Simulation summary

formula, symmetry, functional, result, experiment
ordered MnTe0.75Se0.25, "P-6m2, hexagonal", r²SCAN, energy above the convex hull 62 meV atom⁻¹; cohesive energy 3.41 eV/atom; theoretical density 6.08 g/cm3; spin-orbit-corrected formation energy per atom -0.620 eV/atom, -
NaAgCaCl4, Imma, r²SCAN+rVV10, energy above the convex hull 32 meV atom⁻¹; cohesive energy 3.66 eV/atom; theoretical density 2.90 g/cm3, -
CoCu2Fe3O24P6, "R3, rhombohedral", r²SCAN+U, energy above the convex hull 83 meV atom⁻¹; theoretical density 3.61 g/cm3, -
Na4SiO4, P-1, r²SCAN, energy above the convex hull 0.0 meV atom⁻¹; cohesive energy 4.54 eV/atom; theoretical density 2.69 g/cm3, density 2.5 g/cm³
AgLi2NbS4, "Pmn21, orthorhombic", r²SCAN, energy above the convex hull 9 meV atom⁻¹; cohesive energy 4.11 eV/atom; theoretical density 3.19 g/cm3, -
germanium monoxide, "P212121, orthorhombic", r²SCAN, energy above the convex hull 190 meV atom⁻¹; cohesive energy 4.53 eV/atom; theoretical density 4.77 g/cm3, -
KCoPO4·H2O, "Pc, monoclinic", r²SCAN+U, energy above the convex hull 1 meV atom⁻¹; theoretical density 3.18 g/cm3, -
C9H14ClN3O3, "P21, monoclinic", r²SCAN+rVV10, energy above the convex hull 179 meV atom⁻¹; cohesive energy 4.57 eV/atom; theoretical density 1.58 g/cm3, -
C9H12O8Zn, "P-1, triclinic", r²SCAN+rVV10, energy above the convex hull 140 meV atom⁻¹; cohesive energy 4.75 eV/atom; theoretical density 1.92 g/cm3, -
C28H24O4, "P-1, triclinic", r²SCAN+rVV10, energy above the convex hull 204 meV atom⁻¹; cohesive energy 5.18 eV/atom; theoretical density 1.34 g/cm3, -
As2MnRb4S8, "P-1, triclinic", r²SCAN+rVV10, energy above the convex hull 7 meV atom⁻¹; cohesive energy 3.43 eV/atom; theoretical density 3.16 g/cm3, -
BaIn2O4, "Pnma, orthorhombic", r²SCAN, energy above the convex hull 0.0 meV atom⁻¹; cohesive energy 4.77 eV/atom; theoretical density 7.20 g/cm3, -
In2SSe2, "C2/m, monoclinic", r²SCAN+rVV10, energy above the convex hull 45 meV atom⁻¹; cohesive energy 3.42 eV/atom; theoretical density 5.14 g/cm3, -
gillardite (Cl2Cu3H6NiO6), -, r²SCAN+U, energy above the convex hull 0.0 meV atom⁻¹; theoretical density 3.75 g/cm3, -
Br6InK2Tl3, "C2/m, monoclinic", r²SCAN+rVV10, energy above the convex hull 31 meV atom⁻¹; cohesive energy 2.93 eV/atom; theoretical density 5.01 g/cm3; spin-orbit-corrected formation energy per atom -1.185 eV/atom, -
Ba4Mo3O12Y, "Immm, orthorhombic", r²SCAN+U, energy above the convex hull 17 meV atom⁻¹; theoretical density 6.51 g/cm3, -